Simulation summary

SrCa8As6 (R-3), at 300 kelvin by r2SCAN+rVV10 => cubic force at classical thermal amplitudes (% of harmonic) 18, four-phonon percentage of the total scattering rate of heat-carrying phonons 6, off-diagonal contribution to lattice thermal conductivity in percent 14
CrB-type ScSi, at 600 kelvin by DFT (r2SCAN) => cubic force at classical thermal amplitudes (% of harmonic) 21, four-phonon percentage of the total scattering rate of heat-carrying phonons 10, off-diagonal contribution to lattice thermal conductivity in percent 1
Ho3GaO6 (Cmc21), at 600 K by DFT (r2SCAN) => cubic force at classical thermal amplitudes (% of harmonic) 22, four-phonon percentage of the total scattering rate of heat-carrying phonons 10, off-diagonal contribution to lattice thermal conductivity in percent 17
ZrPO4 (Cm), at 300 K by DFT (r2SCAN) => cubic force at classical thermal amplitudes (% of harmonic) 13, four-phonon percentage of the total scattering rate of heat-carrying phonons 15, off-diagonal contribution to lattice thermal conductivity in percent 5
La2NiSnO6 (P2_1/c), at 600 kelvin by r2SCAN+U => cubic force at classical thermal amplitudes (% of harmonic) 21, four-phonon percentage of the total scattering rate of heat-carrying phonons 10, off-diagonal contribution to lattice thermal conductivity in percent 24
Ni2P5O15 (P2/c), at 600 kelvin by r2SCAN+U => cubic force at classical thermal amplitudes (% of harmonic) 21, four-phonon percentage of the total scattering rate of heat-carrying phonons 30, off-diagonal contribution to lattice thermal conductivity in percent 57
Sr2InRuO6 (P2_1/c), at 600 kelvin by DFT (r2SCAN) => cubic force at classical thermal amplitudes (% of harmonic) 22, four-phonon percentage of the total scattering rate of heat-carrying phonons 17, off-diagonal contribution to lattice thermal conductivity in percent 32
MgV2O6 (C2/c), at 600 kelvin by DFT (r2SCAN) => cubic force at classical thermal amplitudes (% of harmonic) 22, four-phonon percentage of the total scattering rate of heat-carrying phonons 41, off-diagonal contribution to lattice thermal conductivity in percent 37
O3-NaFeO2, at 600 kelvin by r2SCAN+U => cubic force at classical thermal amplitudes (% of harmonic) 24, four-phonon percentage of the total scattering rate of heat-carrying phonons 13, off-diagonal contribution to lattice thermal conductivity in percent 7
LuGaO3 (P6_3cm), at 300 kelvin by DFT (r2SCAN) => cubic force at classical thermal amplitudes (% of harmonic) 15, four-phonon percentage of the total scattering rate of heat-carrying phonons 3, off-diagonal contribution to lattice thermal conductivity in percent 4
VMoO5 (Cm), at 300 K by r2SCAN+U => cubic force at classical thermal amplitudes (% of harmonic) 16, four-phonon percentage of the total scattering rate of heat-carrying phonons 10, off-diagonal contribution to lattice thermal conductivity in percent 4
La3Au3Bi4 (I-43d), at 600 kelvin by r2SCAN+rVV10 => cubic force at classical thermal amplitudes (% of harmonic) 28, four-phonon percentage of the total scattering rate of heat-carrying phonons 8, off-diagonal contribution to lattice thermal conductivity in percent 16
GaAlO3 (Pna2_1), at 300 kelvin by DFT (r2SCAN) => cubic force at classical thermal amplitudes (% of harmonic) 13, four-phonon percentage of the total scattering rate of heat-carrying phonons 21, off-diagonal contribution to lattice thermal conductivity in percent 31
MgSiAsP (I212121), at 300 K by DFT (r2SCAN) => cubic force at classical thermal amplitudes (% of harmonic) 17, four-phonon percentage of the total scattering rate of heat-carrying phonons 7, off-diagonal contribution to lattice thermal conductivity in percent 1
BaHo2PdO5 (P4/mbm), at 300 K by DFT (r2SCAN) => cubic force at classical thermal amplitudes (% of harmonic) 15, four-phonon percentage of the total scattering rate of heat-carrying phonons 8, off-diagonal contribution to lattice thermal conductivity in percent 15
6H-A phase of Ba3NiSb2O9, at 600 kelvin by r2SCAN+U => cubic force at classical thermal amplitudes (% of harmonic) 22, four-phonon percentage of the total scattering rate of heat-carrying phonons 28, off-diagonal contribution to lattice thermal conductivity in percent 37
Ba3ZrSn2O9 (P-3m1), at 300 kelvin by DFT (r2SCAN) => cubic force at classical thermal amplitudes (% of harmonic) 14, four-phonon percentage of the total scattering rate of heat-carrying phonons 11, off-diagonal contribution to lattice thermal conductivity in percent 8
podlesnoite (BaCa2(CO3)2F2), at 600 kelvin by DFT (r2SCAN) => cubic force at classical thermal amplitudes (% of harmonic) 19, four-phonon percentage of the total scattering rate of heat-carrying phonons 22, off-diagonal contribution to lattice thermal conductivity in percent 39
Cd5OS4 (I-4m2), at 300 kelvin by DFT (r2SCAN) => cubic force at classical thermal amplitudes (% of harmonic) 24, four-phonon percentage of the total scattering rate of heat-carrying phonons 30, off-diagonal contribution to lattice thermal conductivity in percent 2
YAlGeO5 (Pbam), at 600 kelvin by DFT (r2SCAN) => cubic force at classical thermal amplitudes (% of harmonic) 18, four-phonon percentage of the total scattering rate of heat-carrying phonons 6, off-diagonal contribution to lattice thermal conductivity in percent 17
Sr3MoO6 (R-3), at 600 K by DFT (r2SCAN) => cubic force at classical thermal amplitudes (% of harmonic) 23, four-phonon percentage of the total scattering rate of heat-carrying phonons 9, off-diagonal contribution to lattice thermal conductivity in percent 19
Ba6Sc2Al4O15 (P2/c), at 300 kelvin by DFT (r2SCAN) => cubic force at classical thermal amplitudes (% of harmonic) 15, four-phonon percentage of the total scattering rate of heat-carrying phonons 11, off-diagonal contribution to lattice thermal conductivity in percent 31
Ba2YInSe5 (Cmc2_1), at 600 kelvin by r2SCAN+rVV10 => cubic force at classical thermal amplitudes (% of harmonic) 30, four-phonon percentage of the total scattering rate of heat-carrying phonons 12, off-diagonal contribution to lattice thermal conductivity in percent 20
Bi2MgPtO6 (P2_1/c), at 300 kelvin by DFT (r2SCAN) => cubic force at classical thermal amplitudes (% of harmonic) 14, four-phonon percentage of the total scattering rate of heat-carrying phonons 4, off-diagonal contribution to lattice thermal conductivity in percent 10